Simulation summary

With r2SCAN+U, we obtain for UCs2I6 (Fm-3m) an energy above the ground-state hull of 0.0 meV/atom and a crystal density of 4.78 g/cm³.
With r2SCAN, we obtain for the (110) surface plane of Cu3Ge (Fm-3m) a γ_surf of 1.0 J m⁻².
With rVV10, we obtain for 2H-TaS2 (P63/mmc) (+3% uniaxial strain along [11-20], other dimensions held) a frequency of the lowest Γ-point optical mode (negative values denote imaginary frequencies) of 23.69 cm-1.
Calculations on TiRb2TeSe2 (Cmcm) with r2SCAN+rVV10 yield an energy above the ground-state hull of 0.0 meV/atom, a cohesive energy of 3.79 eV per atom, a crystal density of 4.23 g/cm³ and a SOC-corrected formation energy of -1.370 eV per atom.
Calculations on AlMoTi4 (P4/mmm) with r2SCAN yield a D(E) averaged from about 0.2 eV below to about 0.2 eV above E_F of 1.192 states/eV per atom, a directionally averaged bare plasma frequency of 4.461 eV, an ω_p (basal plane) of 5.297 eV, an intraband plasma frequency ω_p (E ∥ c) of 1.889 eV, a direction-averaged ρλ of 8.203 10⁻¹⁶ Ω m² and a basal-plane ρλ of 5.886 10⁻¹⁶ Ω m².
With HSE06 with spin–orbit coupling, we obtain for the junction between In0.25Al0.75As and In0.8125Al0.1875As on a (001) InP substrate an electron barrier from In0.25Al0.75As into In0.8125Al0.1875As of -0.709 eV, a hole barrier from In0.25Al0.75As into In0.8125Al0.1875As of -0.293 eV, a computed band gap of In0.25Al0.75As of 1.753 eV and a computed band gap of In0.8125Al0.1875As of 0.751 eV.
With r2SCAN+rVV10, we obtain for PuPa3K3Se8 (R-3m) a modulus of the Pa atomic spin moment with SO coupling of 1.11 Bohr magnetons and a modulus of the Pu atomic spin moment with SO coupling of 4.80 Bohr magnetons.
With r2SCAN, we obtain for SrPd6Ge4 (P-6m2) a shear modulus of 40.1 GPa, a modulus of elasticity of 110 GPa, a Poisson's ratio ν of 0.37, a crystal density of 9.14 g/cm³, a hydrostatic bulk modulus of 135 GPa and an A_U of 0.22.
With r2SCAN, we obtain for BiCaSrI (R3m) a formation energy of -1.5 eV per atom.
Calculations on Al2Cu4Ni (R-3m) with r2SCAN yield a D(E) averaged from about 0.2 eV below to about 0.2 eV above E_F of 0.356 states/eV per atom.
With HSE06, we obtain for oxygen-vacancy-assisted migration of oxygen-site carbon in MgO (net charge 0, unpaired electrons: 2) (remark: If the spin changes on the way, to 0 unpaired electrons, the barrier in r2SCAN could be as low as 3.45 eV; If the spin changes on the way, to 0 unpaired electrons, the barrier in HSE06 could be as low as 3.22 eV) a 3D migration energy barrier E_m of 3.92 eV and a highest transition-state energy among solute hops of 3.18 eV.
With r2SCAN+rVV10, we obtain for Al2CdBr8 (Pc) a compression modulus of 13 GPa.
Calculations on Ni2ZnTeO6 (Pnnm) with r2SCAN+U yield an electron band mass of 0.36 m_0.
Calculations on NpScSrO6 (P-31c) with r2SCAN yield a computed band gap of 1.5 eV.
Calculations on Zr2NiS4 (Cm) with r2SCAN shifted to the HSE06 gap yield a refractive index n at 11° from [100] (λ = 589 nm) of 3.36, a refractive index at 589 nm for light polarized along b of 3.78 and a refractive index (589 nm, 17° from c) of 3.89.
With r2SCAN, we obtain for In3Cu2Zr3 (P-62m) a CIELAB lightness of 78, a redness (a*) of -2, a CIELAB yellow-blue coordinate b* of 5 and a CIELAB chroma C* of 6.
Calculations on Bi3Pd12Zr (P4/mmm) with r2SCAN yield a bare conduction-electron plasma energy E_p of 3.13 eV, an unscreened plasma energy (minimum over polarisation directions) of 2.27 eV, a negative of the ratio of the real to the imaginary part of the permittivity at 633 nm of 0.03, an α_s (opaque sample) of 40 %, a T_lum (film thickness 10 nm) of 15 % and a hyperbolic bandwidth of 0.00 eV.
Calculations on AgNi3Ru2 (P4/mmm) with PBEsol+DMFT yield a largest long-lived d-shell local moment in the paramagnetic state of 0.229 Bohr magnetons, a highest instantaneous on-site magnetic moment of the d electrons of 1.585 Bohr magnetons and a quasiparticle mass renormalization of 1.474.
With PET-OMAD-S (machine-learned potential), we obtain for MoHfVC3 (P-3m1) an average volume per atom of 10 Å^3/atom.
With GAM, we obtain for FeCe2Ge4 (Amm2) (+2% [100] uniaxial strain) a D(E) averaged from about 0.2 eV below to about 0.2 eV above E_F of 2.615 states/eV per atom, a DOS spin polarization near E_F of 58.51 % and a maximum local spin moment of 1.695 Bohr magnetons.
Calculations on CrB-type ScSi (Cmcm) (at 300 K) with r2SCAN yield a median phonon MFP for thermal transport of 53 nm, a median v_g of heat-carrying phonons of 4.1 km/s and a median lifetime of heat-carrying phonons of 12 ps.
Calculations on TlRb3O3 (P2_1/c) with r2SCAN yield an elastic tensor component C46 of 1.5 GPa.
With r2SCAN+rVV10, we obtain for La4SrSb5 (Immm) a density of states at the Fermi level with spin-orbit coupling of 0.38 per eV per atom.
Calculations on the (100) surface of LuZr3N4 (Pm-3m) with LDA yield a γ_surf of 1.7 J m⁻².
With r2SCAN, we obtain for ZnNi4Mn (C2/m) a density of states at the Fermi level of 0.71 per eV per atom.
Calculations on Ru2TaZr (Fm-3m) with TM yield a formation energy of -0.5 eV per atom.
Calculations on Sr3Cu4Si2 (C2/m) with r2SCAN yield a closest Cu–Si contact distance of 2.44 Å and a closest Sr–Cu contact distance of 2.96 Å.
With r2SCAN, we obtain for Ga6AgMg (Cmmm) a resistivity–mean free path product along the worst axis of 8.79 ×10⁻¹⁶ Ω m².
With r2SCAN+rVV10, we obtain for SnGd2I2 (P-3m1) (temperature: 600 K) a median phonon MFP for thermal transport of 16 nm, a median v_g of heat-carrying phonons of 1.4 km/s and a median lifetime of heat-carrying phonons of 11 ps.
With r2SCAN, we obtain for InZn2Sc (Amm2) a zz component of the In electric-field-gradient tensor in its principal axis system of 8.64 ×10²¹ V/m², an asymmetry parameter η of the In EFG tensor of 0.65, a magnitude of e²qQ/h at the In site of 161 MHz and a highest ν_NQR(In) of 25.9 MHz.
Calculations on Pd_Cu in CuPt2Mo4Nb (P-4m2) (1-in-4 replacement) with MACE-MPA-0 (machine-learned potential) yield a ΔE_sub of -0.5 eV.
With r2SCAN+U shifted to the HSE06 gap, we obtain for CeFe3B4O12 (R32) a long-wavelength limit of the optical refractive index n_∞ of 1.91, an ε_∞ of 3.67, a real refractive index (589 nm) of 1.99, a double refraction at long wavelengths of 0.069, a Δn at 589 nm of 0.045 and a photon energy hν at the 1 per micron onset of direct absorption of 2.33 eV.